First-principles data

When hexagonal AcAgSn in No. 194 is calculated with DFT-r2SCAN, the volume is 29.5 Å^3/atom.

We ran DFT-r2SCAN on rhombohedral InAlO3 in No. 148 and found that its volume is 10.5 Å^3/atom.

We ran DFT-r2SCAN on Zr2Co3Ni in R-3m and found that its volume is 14.0 Å^3/atom.

We ran DFT-r2SCAN on orthorhombic Fe3AlO6 in No. 46 and found that its volume is 10.4 Å^3/atom.